tetragonal MgPd$_{4}$V (P4/mmm, No. 123); r²SCAN; net spin moment: 0.00 Bohr magnetons per atom